First-principles data

Be-Zr-Ir-Al compound BeZrIrAl (P-42m) | PET-OMat-S (machine-learned potential) | formation energy -0.53 eV/atom
RbSrH2F (P4/mmm) | DFT (LDA) | elastic constant C13 12.09 GPa | elastic constant C33 121.8 GPa | elastic constant C44 12.42 GPa | Poisson's ratio (Hill average) 0.257 | longitudinal speed of sound in a polycrystal 4.126 km/s | transverse speed of sound in a polycrystal 2.360 km/s